formula, symmetry, system, theory, remark, result
(0001) AuZn4Zr surface, "P6/mmm, #191", "terminated by 2 Zn, with Zr beneath", r2SCAN meta-GGA, -, E_vac − EF 4.64 eV
AgC5Cs2N5S5Zn, "Pmn21, #31", -, r2SCAN meta-GGA, -, E_f -0.22 eV per atom
P42/nmc HfO2(101) on P63/mmc CaIn2P2(0001), -, -, r2SCAN+rVV10, -, W_sep 0.969 J/m2; d_min (film–substrate) 2.16 Å; interface dipole Δ -0.545 eV
As4Si2Sr3, "C2/c, #15", "substitutional oxygen on the arsenic site (O_As), 8f (0.24, 0.43, 0.25), growth conditions giving the lowest defect formation energy", r2SCAN+rVV10 with HSE06 band edges, -, "formation energy (charge +1, Fermi level at VBM) 0.72 eV; formation energy (charge 0, Fermi level at VBM) 2.18 eV; formation energy (charge -1, Fermi level at VBM) 3.99 eV"
3R-MoSe2, R3m, at 300 K, r2SCAN+rVV10, -, κ-weighted median phonon group velocity for transport along the least conductive direction 1.3 km s⁻¹; median lifetime of heat-carrying phonons along the direction of lowest thermal conductivity 110 ps
TiVMoRh, F-43m, -, r2SCAN meta-GGA, -, absorptive part of the interband relative permittivity at 3 eV 25; absorptive part of the interband relative permittivity at 5 eV 12
Ag5CaY4, "P4/mmm, #123", -, r2SCAN meta-GGA, -, elastic shear modulus 27.0 GPa; elastic modulus (E) 71.0 GPa; Poisson's ratio (μ) 0.31; mass per unit volume 6.44 g/cm³; bulk modulus 63.0 GPa; universal anisotropy factor AU 0.07
Si, -, "hydrogen at a substitutional site (H_Si), at the allowed chemical potentials that minimize its formation energy", r2SCAN with HSE06 band edges, -, "formation energy (charge +1, Fermi level at VBM) 3.50 eV; formation energy (charge 0, Fermi level at VBM) 3.89 eV; formation energy (charge -1, Fermi level at VBM) 4.82 eV; formation energy (charge -2, Fermi level at VBM) 6.11 eV; formation energy (charge -3, Fermi level at VBM) 7.87 eV"
Cu2LaSbSn, "P4/nmm, #129", -, r2SCAN meta-GGA, -, absorptive part of the interband relative permittivity at 3 eV 16; absorptive part of the interband relative permittivity at 5 eV 8.5
CaMnO8Se2, "I-4m2, #119", -, r2SCAN+U, -, hole effective mass in the ab plane 33 m_e; effective hole mass along the crystallographic c axis 3.4 m_e
Ba2SSe3, "P1, #1", -, HSE06+SOC, -, σ/τ in the direction of maximum conductivity at zero doping and T = 900 K 0.0027 ×10¹⁸ per Ω m s; undoped σ/τ along the second-best conducting axis at 900 K 0.00017 ×10¹⁸ per Ω m s; intrinsic conductivity per relaxation time σ/τ at 900 K along the least conductive axis 2.6e-05 ×10¹⁸ per Ω m s
MgS2Zn, "P-4m2, #115", -, r2SCAN meta-GGA, -, pressure derivative of the highest mode frequency 8.6 cm-1/GPa; −∂ln ν/∂ln V for the topmost phonon mode 1.67; minimum mode Grüneisen parameter γ_min (ω ≥ 50 cm-1) -1.1; bulk modulus 68 GPa
GaAl2N3, I-4m2, -2% biaxial strain in the (001) plane, DFT (PBEsol), -, softest optical mode frequency at q = 0 (negative if unstable) 205.2 cm^-1; average κL at 300 K 135.0 W/(m·K); lattice thermal conductivity κ⊥ (normal to c) at 300 K 160.2 W/(m·K); lattice thermal conductivity (κxx + κyy + κzz)/3 at 300 K with one isotope per element 142.0 W/(m·K)
Ga2Hf5N3, R-3m, -, r2SCAN meta-GGA, -, E_f -1.34 eV per atom
La2LiS5Sc, "Cmc21, #36", -, r2SCAN meta-GGA, -, average electron effective mass 0.59 m_e
Ba3In4Zn2, "C2/m, #12", -, r2SCAN meta-GGA, -, plasma energy ħω_p 1.81 eV; rms Fermi velocity ⟨v_F²⟩^(1/2) 4.52 ×10⁵ m/s; electrical resistivity times electron MFP 78.3 ×10⁻¹⁶ Ω m²; minimum plasma energy ħω_p 1.47 eV; Drude plasma energy (maximum over directions) 2.02 eV; best-axis ρλ 66.2 ×10⁻¹⁶ Ω m²
LuMoNa2O8P, "Ibca, #73", substitutional magnesium on the lutetium site (Mg_Lu), r2SCAN with HSE06 band edges, further charges may be stable, "0–0 transition energy for electron capture starting from charge state 0 3.67 eV; Franck–Condon shift for electron capture at charge 0 1.63 eV; mean energy of the phonons coupled to electron capture by a center of charge 0 75 meV; classical NMP barrier (e⁻ capture, initial charge state 0) 0.63 eV; peak photon energy emitted if electron capture by the 0 charge state is radiative 2.04 eV; 300 K emission peak width (FWHM) for capture of a CBM electron by the 0 charge state 0.87 eV"
monoclinic NaS2Sb, "C2/c, #15", -, HSE06+SOC, -, intrinsic carrier concentration ni at T = 900 K 5.6e+15 cm⁻³
Fe3Ge, Pm-3m, -, r2SCAN meta-GGA, -, E_f -0.08 eV per atom
BiO8Se2Tl, "R-3, #148", -, r2SCAN meta-GGA, -, principal component of the electric field gradient at the selenium site -6.57 ×10²¹ V/m²; selenium electric field gradient (EFG) asymmetry parameter 0.00
BaMgSb2Sn, "Cmc21, #36", -, r2SCAN+rVV10, -, Ba 5d partial density of states at the Fermi level per eV per Ba atom 0.084; Sn 5s partial density of states at the Fermi level per eV per Sn atom 0.036; Sn 5p partial density of states at the Fermi level per eV per Sn atom 0.12; Sb 5s partial density of states at the Fermi level per eV per Sb atom 0.012; Sb 5p partial density of states at the Fermi level per eV per Sb atom 0.062
BiIn2Mg9, "P4/mmm, #123", -, r2SCAN meta-GGA, -, absorptive part of the interband relative permittivity at 0.5 eV 65; absorptive part of the interband relative permittivity at 0.75 eV 32; absorptive part of the interband relative permittivity at 1 eV 37; absorptive part of the interband relative permittivity at 1.25 eV 39; absorptive part of the interband relative permittivity at 1.5 eV 40; absorptive part of the interband relative permittivity at 2 eV 24
I-42d CuInS2(101) on I-42d CuAlSe2(101), -, -, r2SCAN+rVV10, not checked against measurements, valence band offset ΔEv (positive if lower in CuAlSe2) 0.01 eV; conduction band offset ΔEc (positive if lower in CuAlSe2) -1.16 eV
rhombohedral GaLaO3, "R-3c, #167", conduction electrons, HSE06+SOC, -, "max. power factor/τ (Seebeck magnitude ≥ 100 μV/K, T = 300 K) 2.9 ×10¹⁰ W/(m K² s); max. power factor/τ (Seebeck magnitude ≥ 100 μV/K, T = 600 K) 8.3 ×10¹⁰ W/(m K² s); max. power factor/τ (Seebeck magnitude ≥ 100 μV/K, T = 900 K) 24 ×10¹⁰ W/(m K² s)"
BiBrI2, "C2/m, #12", -, r2SCAN+SOC, -, spin-splitting energy ΔE (VB) 0.00 meV; valence-band spin-splitting strength αv 0.00 eV Å; spin splitting ΔCB 0.00 meV; SOC-induced spin-splitting parameter α (conduction band) 0.00 eV Å
CrPtZr2, "P4/mmm, #123", -, r2SCAN meta-GGA, -, principal component of the electric field gradient at the zirconium site 1.32 ×10²¹ V/m²; zirconium electric field gradient (EFG) asymmetry parameter 0.00; unsigned quadrupole coupling constant (QCC) of Zr 5.61 MHz; position of the highest-frequency peak in the zirconium NQR spectrum 1.68 MHz; principal component of the electric field gradient at the chromium site 3.19 ×10²¹ V/m²; chromium electric field gradient (EFG) asymmetry parameter 0.00
CuInSTe, "I212121, #24", evaluated at temperature T = 300 K, r2SCAN+rVV10, -, lattice contribution to the thermal conductivity parallel to a 6.0 W/(m·K); b-axis lattice thermal conductivity 5.7 W/(m·K); LTC along the c-axis 4.5 W/(m·K)
(111) half-Heusler RhScTe surface, -, "Sc-terminated, with Rh beneath", r2SCAN meta-GGA, -, E_vac − EF 3.35 eV
(211) Ho2PbPd2 surface, "P4/mbm, #127", -, r2SCAN meta-GGA, -, E_vac − EF 3.63 eV
AgAl2Y, "R-3m, #166", -, r2SCAN meta-GGA, -, principal component of the electric field gradient at the aluminum site 1.01 ×10²¹ V/m²; aluminum electric field gradient (EFG) asymmetry parameter 0.15; unsigned quadrupole coupling constant (QCC) of Al 3.59 MHz; position of the highest-frequency peak in the aluminum NQR spectrum 1.07 MHz
anhydrite II (CaO4S), -, "substitutional lithium on the calcium site (Li_Ca), at the allowed chemical potentials that minimize its formation energy", r2SCAN with HSE06 band edges, further charges may be stable, defect formation energy E^f for a mid-gap Fermi level -0.77 eV
LaYBiI2, P3m1, -, r2SCAN+rVV10, -, nearest-neighbour Y–Bi distance 3.07 Å; nearest-neighbour Y–I distance 3.18 Å; nearest-neighbour La–Bi distance 3.22 Å; nearest-neighbour La–I distance 3.29 Å